Na2Pt2In in P-3m1 was studied in DFT (r2SCAN), where its unit cell volume equals 107.7 Å³ and its number of formula units Z equals 1.

Within DFT (r2SCAN), Cu2PdSnS4 in I-42m is found to have a unit cell volume of 317.4 Å³ and a number of atoms in the cell of 16.

Within GFN1-xTB (tight binding), CuAgBr2 in P-4m2 is found to have a unit cell volume of 111.1 Å³ and a number of atoms in the cell of 4.

Li4Ta3NbO12 in Im-3m was studied in SevenNet-0 (machine-learned potential), where its unit cell volume equals 500.8 Å³, its number of atoms in the cell equals 40 and its volume per atom equals 12.52 Å³.

Within DFT (r2SCAN), Li2CaMgAl2N4 in Pc is found to have a unit cell volume of 213.2 Å³, a number of atoms in the cell of 20 and a volume per atom of 10.66 Å³.

TiWO5 in Amm2 was studied in DFT (r2SCAN), where its unit cell volume equals 180.7 Å³, its number of atoms in the cell equals 14 and its volume per atom equals 12.91 Å³.

β-ZrSi in Cmcm was studied in DFT (r2SCAN), where its unit cell volume equals 140.9 Å³, its number of atoms in the cell equals 8 and its volume per atom equals 17.62 Å³.

Within hybrid DFT (HSE06), ZnBe2O3 in Cmc21 is found to have a unit cell volume of 196.3 Å³, a number of atoms in the cell of 24 and a volume per atom of 8.180 Å³.

Within optB86b-vdW, SnTe5 in P2/m is found to have a unit cell volume of 193.5 Å³, a number of formula units Z of 1 and a volume per atom of 32.25 Å³.

Al4N3As in P3m1 was studied in PBE+D3(BJ) (remark: doubtful: the cell may not be fully relaxed), where its unit cell volume equals 302.2 Å³ and its number of formula units Z equals 2.

ZrAu2 in I4/mmm was studied in hybrid DFT (HSE06), where its unit cell volume (6 atoms) equals 111.8 Å³.

Mg6As2BiSb in Fmm2 was studied in DFT (PBE), where its unit cell volume equals 1097 Å³ and its number of formula units Z equals 4.

Within DFT (LDA), Pd3Sn in Fm-3m is found to have a unit cell volume of 245.5 Å³ and a number of atoms in the cell of 16.

LuZrSi2 in Amm2 was studied in PET-OMat-S (machine-learned potential), where its unit cell volume (8 atoms) equals 151.1 Å³.

Y2ScIrGa3Ge2 in Amm2 was studied in DFT (r2SCAN), where its unit cell volume (18 atoms) equals 339.4 Å³.

Ru2NiSi6 in Immm was studied in DFT (PBEsol), where its unit cell volume equals 251.4 Å³ and its number of atoms in the cell equals 18.

Within hybrid DFT (HSE06), Na3LiAl4C4 in P-6m2 is found to have a unit cell volume of 177.4 Å³ and a number of formula units Z of 1.

Within MACE-MPA-0 (machine-learned potential), H2PbO2 in Cm is found to have a unit cell volume of 255.1 Å³ and a number of atoms in the cell of 20.

Within DFT (r2SCAN), YSnO2N in P63cm is found to have a unit cell volume (30 atoms) of 411.3 Å³.

Zr2AlN in P63/mmc was studied in PET-OMat-S (machine-learned potential), where its unit cell volume equals 132.6 Å³ and its number of formula units Z equals 2.

Within PET-OMAD-S (machine-learned potential), HgIn4Sb4Te in Cm is found to have a unit cell volume of 692.8 Å³ and a number of formula units Z of 2.

Within SCAN, In6CrO12 in R-3 is found to have a unit cell volume (hexagonal axes) of 679.5 Å³ and a number of formula units Z of 3.

LiInSnO4 in Pmc21 was studied in MACE-MPA-0 (machine-learned potential), where its unit cell volume equals 169.3 Å³ and its number of atoms in the cell equals 14.

RbK2Se3 in Amm2 was studied in r²SCAN+rVV10, where its unit cell volume equals 846.2 Å³ and its number of formula units Z equals 4.

YScTe4 in C2/m was studied in PET-OMAD-S (machine-learned potential), where its unit cell volume (24 atoms) equals 663.4 Å³ and its volume per atom equals 27.64 Å³.

Within DFT (PBE), EuCd2As2 in P-3m1 is found to have a unit cell volume of 127.7 Å³ and a number of formula units Z of 1.

Within DFT (r2SCAN), YTa3N6 in P21/m is found to have a unit cell volume of 227.8 Å³, a number of formula units Z of 2 and a volume per atom of 11.39 Å³.

Within r²SCAN+U, Fe2O(PO4) in I41md is found to have a unit cell volume of 360.3 Å³ and a number of atoms in the cell of 32.

Y2TeS in P63/mmc was studied in LAK, where its unit cell volume (8 atoms) equals 206.9 Å³.

AgAl3 in P63/mmc was studied in SevenNet-l3i5 (machine-learned potential), where its unit cell volume equals 145.1 Å³ and its number of formula units Z equals 2.

Within DFT (r2SCAN), Na3Ce2InS6 in C2/m is found to have a unit cell volume of 568.3 Å³ and a number of atoms in the cell of 24.

K3UCl6 in P21/c was studied in r²SCAN+U, where its unit cell volume equals 650.4 Å³, its number of formula units Z equals 2 and its volume per atom equals 32.52 Å³.